First-principles data

Compound  Space group  Functional  Remark  Result
Be2Sn2As3P  C2  HSE06 + SOC  -  undoped electrical conductivity over relaxation time at 600 K 2.2e-05 ×10¹⁸ per Ω m s; undoped electrical conductivity over relaxation time at 900 K 0.0027 ×10¹⁸ per Ω m s
bismuth(III) telluride (Bi2Te3)  R3m  r²SCAN + SOC  The undoped crystal's own electrons and holes change the coefficient by 10 μV/K or more up to 10¹⁸ per cm³ at 300 K, up to 10²⁰ at 600 K and up to 10²⁰ at 900 K, and the second set's often at heavier doping and lower temperature too. Those values, of which some even have their sign reversed, hang on the gap, and on giving electrons and holes the same relaxation time. r2SCAN usually makes a gap too narrow. HSE06 gives these bands a gap of 0.25 eV  intrinsic σ/τ along the a axis at room temperature 0.072 ×10¹⁸ per Ω m s; intrinsic σ/τ along the a axis at 600 K 1.5 ×10¹⁸ per Ω m s; intrinsic σ/τ along the a axis at 900 K 4.8 ×10¹⁸ per Ω m s; undoped electrical conductivity over relaxation time along the c axis at room temperature 0.013 ×10¹⁸ per Ω m s; undoped electrical conductivity over relaxation time along the c axis at 600 K 0.29 ×10¹⁸ per Ω m s; undoped electrical conductivity over relaxation time along the c axis at 900 K 1.2 ×10¹⁸ per Ω m s